| crystal | space group | theory | result |
|---|---|---|---|
| Co2AlGa | Fm-3m | PBEsol | unit cell volume 181.3 Å³; number of formula units Z 4 |
| PrFe2Ge2 | I4/mmm | r2SCAN | unit cell volume 178.2 Å³; number of atoms in the cell 10 |
| cubic SrNbO3 | - | PBEsol | unit cell volume (Z = 1) 64.89 Å³; volume per atom 12.98 Å³ |
| Fe14GaGe | Cmmm | r2SCAN | unit cell volume 383.0 Å³; number of atoms in the cell 32 |
| Mg2CdTe3 | P3m1 | r2SCAN+rVV10 | unit cell volume 202.7 Å³; number of formula units Z 1 |
| TiGeO4 | I41/a | r2SCAN | unit cell volume (Z = 4) 227.2 Å³; volume per atom 9.465 Å³ |
| alpha-PbF2 | Pnma | r2SCAN | unit cell volume 191.6 Å³; number of atoms in the cell 12 |
| Ti | Cmcm | PET-MAD-S 1.6 (machine-learned potential) | unit cell volume (4 atoms) 69.80 Å³ |
| Ca2MgHg3O6 | P63/mcm | r2SCAN | unit cell volume 381.1 Å³; number of atoms in the cell 24 |
| Ba4O3I2 | Ibam | r2SCAN | unit cell volume 1085 Å³; number of atoms in the cell 36; volume per atom 30.14 Å³ |
| MgIn2Se2Te2 | C2 | PET-MAD-S 1.6 (machine-learned potential) | unit cell volume (Z = 2) 453.9 Å³ |
| Ag2ZnSiTe4 | I-42m | r2SCAN | unit cell volume 479.4 Å³; number of atoms in the cell 16; volume per atom 29.96 Å³ |
| ScHCl | R-3m | r2SCAN+rVV10 | unit cell volume (hexagonal axes, 18 atoms) 275.2 Å³ |
| LiMoTeS | F-43m | r2SCAN | unit cell volume 1192 Å³; number of atoms in the cell 64 |
| Hf4CN3 | Cmmm | AM05 | unit cell volume (Z = 2) 184.1 Å³; volume per atom 11.51 Å³ |
| Nd3Zn2Cl2 | I4/mmm | r2SCAN+rVV10 | unit cell volume 328.9 Å³; number of atoms in the cell 14; volume per atom 23.49 Å³ |